First-principles data

Crystal  Space group  Theory  Result
CaNi5Ga7  No. 44  r2SCAN  Ni–Ga nearest-neighbor distance 2.41 Å; nearest-neighbour Ga–Ga distance 2.58 Å; Ca–Ga nearest-neighbor distance 2.82 Å
Ce2PuTaN6  No. 14  r2SCAN  Ta–N nearest-neighbor distance 2.07 Å; Pu–N nearest-neighbor distance 2.18 Å; Ce–N nearest-neighbor distance 2.29 Å